First-principles data

Task: estimate the r²SCAN result for the Zr-Ir-Al compound ZrIrAl (#189).
Answer: cell volume V (9 atoms) 156.2 Å³ and volume per atom 17.35 Å³

Q: What does PET-MAD-S 1.6 (machine-learned potential) give for SrPtGa2Si (strontium platinum gallium silicide) (#107)?
A: The unit cell volume is 198.6 Å³ and the number of atoms in the cell is 10.

Task: estimate the PBEsol result for the Mo-Sn compound Mo3Sn (#194).
Answer: cell volume (Z = 2) 131.4 Å³ and volume per atom 16.43 Å³

Task: estimate the GAM result for Mg3Ni4Pd2Sb3 (magnesium nickel palladium antimonide) (#44).
Answer: cell volume V (24 atoms) 375.0 Å³

Task: estimate the WC result for HgTe (P3221).
Answer: conventional cell volume (6 atoms) 179.6 Å³ and volume per atom 29.93 Å³

Task: estimate the r²SCAN result for In8Ga3N11 (P21).
Answer: unit cell volume (Z = 2) 629.6 Å³

Q: What does LDA give for delafossite CuAlO2 (R-3m)?
A: The volume of the conventional unit cell (hexagonal axes) is 115.0 Å³ and the number of formula units Z is 3.

Task: estimate the PET-MAD-S 1.6 (machine-learned potential) result for Hg5S4Se (R3m).
Answer: unit cell volume (hexagonal axes) 805.9 Å³ and number of formula units Z 3